| crystal | space group | system | method | remark | formation energy for EF in the middle of the band gap [eV] |
|---|---|---|---|---|---|
| ilmenite-type MgGeO3 | - | substitutional Li on the Mg site, in the growth environment that most promotes this defect | r2SCAN with HSE06 band edges | further charges may be stable | 0.30 |
| SnPt2Ti2Si | Pm, #6 | substitutional P on the Si site, Wyckoff site 1b, x = 0.12, y = 0.5, z = 0.88, growth conditions minimizing the defect formation energy | r2SCAN with HSE06 band edges | further charges may be stable | 0.55 |